First-principles data

| Formula | Symmetry | System | Functional | Orientationally averaged effective hole mass (harmonic average) [m0] |
|---|---|---|---|---|
| Bi2Te3 | R3m | sheet, 2 layers | rVV10 | 0.283 |